Ac2Cu (P-3m1); PBE; volume of the conventional unit cell (Z = 2) 215.6 Å³
IrTi₃ (Cmcm, #63); r²SCAN; volume of the unit cell 249.1 Å³; number of atoms in the cell 16
AlBi₂Cs₂ (Pnma, #62); r2SCAN+rVV10; unit cell volume (Z = 8) 1784 Å³; volume per atom 44.60 Å³
Hf3TaS6Se2 (C2/m); r2SCAN+D3(BJ); cell volume V (24 atoms) 532.2 Å³
Al₄N₅Sc (I4̄m2, #119); PET-OMat-S+D3(BJ) (machine-learned potential); unit cell volume 223.1 Å³; number of formula units Z 2
Ni₄O₅Zn (Immm, #71); rigid-ion Morse (force field); unit cell volume 183.3 Å³; number of formula units Z 2
α-diplatinum silicide; r²SCAN; unit cell volume 93.00 Å³; number of atoms in the cell 6
half-Heusler HfPdSn; PBE+D3; unit cell volume (12 atoms) 250.3 Å³; volume per atom 20.86 Å³
magnesite (MgCO3) (R-3c); r²SCAN; unit cell volume (hexagonal axes) 276.6 Å³; number of formula units Z 6
Li12Cu10Te11 (C2); r2SCAN+rVV10; volume of the conventional unit cell 1238 Å³; number of atoms in the cell 66; volume per atom 18.75 Å³
K₁₄MnNiO₉ (P3, #143); PBE+U; unit cell volume 529.0 Å³; number of atoms in the cell 25; volume per atom 21.16 Å³
Y3C (R-3m); r2SCAN+D4; volume of the unit cell (hexagonal axes) 309.6 Å³; number of formula units Z 3; volume per atom 25.80 Å³
potassium tetracyanocadmate (Fd3̄m, #227); HSE06; cell volume V 2184 Å³; number of formula units Z 8
AgB (P6₃/mmc, #194); r2SCAN+rVV10; unit cell volume 50.96 Å³; number of atoms in the cell 4
F₆InY (R3̄, #148); PBEsol; unit cell volume (hexagonal axes) 445.9 Å³; number of formula units Z 3
RuSn (Pm-3m); r2SCAN+SOC; unit cell volume 32.97 Å³; number of atoms in the cell 2
FeMn₃Ni₁₂ (P4/mmm, #123); LDA; cell volume (Z = 1) 165.1 Å³
Ga₂NiY (Cmcm, #63); PET-OMat-S (machine-learned potential); unit cell volume (Z = 4) 279.0 Å³
As₂NiSrV (I4̄m2, #119); PBEsol; unit cell volume 189.0 Å³; number of formula units Z 2; volume per atom 18.90 Å³
Cr3AlN (Pm-3m); PBE; cell volume V (5 atoms) 56.05 Å³
KLiO (Cmce, #64); r²SCAN; conventional cell volume 348.7 Å³; number of formula units Z 8
Ni2SbPO8 (Imm2); PBEsol; unit cell volume (Z = 2) 225.1 Å³
AuNb₆Ta (Pm3̄, #200); PBEsol; conventional cell volume (Z = 1) 141.1 Å³
Hg₂Se₃Te₂Zn₃ (Cm, #8); PET-OMAD-S+D3(BJ) (machine-learned potential); volume of the conventional unit cell (20 atoms) 519.3 Å³; volume per atom 25.96 Å³